Simulation summary

Q: What does diffusion Monte Carlo on cohesion (with LDA's fixed nodes, against r2SCAN) give for Be₁₃Si₃B₆C₂ [P1]?
A: The diffusion Monte Carlo correction to the cohesive energy is -0.35 eV atom⁻¹.